DFT results

## tetragonal Nb4Si3Tc [I4/mcm]
DFT-r2SCAN results
D_calc: 7.48 g/cm3
ΔE vs. competing phases: 35 meV atom⁻¹
cohesive energy: 6.43 eV atom⁻¹
electronic density of states at the Fermi level N(EF): 0.61 per eV per atom

## orthorhombic Cr2Mg3Mn2Se7 [Immm]
r²SCAN+rVV10 results
D_calc: 5.06 g/cm3
cohesive energy: 3.82 eV atom⁻¹
electronic density of states at the Fermi level N(EF): 0.283 per eV per atom

## tetragonal BaGeMg [P4/nmm]
r²SCAN+rVV10 results
D_calc: 4.58 g/cm3
cohesive energy: 3.36 eV atom⁻¹
electronic density of states at the Fermi level N(EF): 0.079 per eV per atom
experiment: density = 4.54 g/cm³ (anti-PbFCl type, directly measured density)

## La2Rh3Si5 [Ibam]
DFT-r2SCAN results
D_calc: 6.90 g/cm3
ΔE vs. competing phases: -1 meV atom⁻¹
cohesive energy: 5.75 eV atom⁻¹
electronic density of states at the Fermi level N(EF): 0.49 per eV per atom